Calculated properties

Ti10CuSn7 in P-31m; r²SCAN; Cu-site V_zz -0.81 ×10²¹ V/m²; η of the EFG at Cu 0.00; magnitude of C_Q(Cu) 4.33 MHz; highest Cu NQR frequency 2.16 MHz
MgPd3P in P21/m, (010)-oriented surface, thickness t = 3.9 Å; HSE12s (remark: doubtful: it includes the strain energy of another functional's geometry); surface energy γ 0.93 J m-2
BaCo0.5Mg0.5F4 in P1, random alloy; r²SCAN+U; E_form -3.66 eV per atom
P-3m1 MgBr2(0001)/P21/c HfO2(10-1) heterointerface; r²SCAN+rVV10 with HSE06 band edges; valence band offset of MgBr2 with respect to HfO2 -0.963 eV; conduction band offset of MgBr2 with respect to HfO2 -1.17 eV
Ba2PtZn in R3m; r²SCAN+rVV10 (remark: metallic, and in good metals electrons carry most of the heat); bulk modulus divided by modulus of rigidity 2.85; longitudinal sound velocity v_L 2.25 km s⁻¹; sound velocity v_T (shear mode) 1.10 km s⁻¹; average sound velocity 1.23 km s⁻¹; θ_D 111 K; minimum lattice thermal conductivity 0.22 W/m-K
Sr2ZnPdO5 in Cmc21, Li(Sr), Wyckoff position 4a at (0, 0.1, 0), chemical potentials set by the host's decomposition phases; r²SCAN with HSE06 band edges; E_f(q = +1, E_F = E_VBM) 0.60 eV; E_f(q = -1, E_F = E_VBM) 2.13 eV
titanite-type CaSi2O5; HSE06; theoretical lowest direct bandgap 7.19 eV; bandgap calculated with spin–orbit coupling (SOC) 6.96 eV
PbNi2Br6 in P-31m; DD-r²SCANH; theoretical band gap E_g 3.09 eV
Ga4AlBN6 in R3; GGA-PBEsol; ε_s 10.3
NaAgSiF6 in P312; r²SCAN; hull distance 55 meV atom⁻¹; atomisation energy per atom 4.39 eV per atom; volumetric mass density 3.70 g/cc
CrTa2Se6 in C2/m, (40-1)-oriented surface, outermost layer Se, subsurface Ta; r²SCAN+rVV10; WF 4.85 eV
CaAu4Bi in F-43m; r²SCAN; average partial charge on calcium by Bader partitioning 1.47 e; average partial charge on gold by Bader partitioning -0.40 e; average partial charge on bismuth by Bader partitioning 0.15 e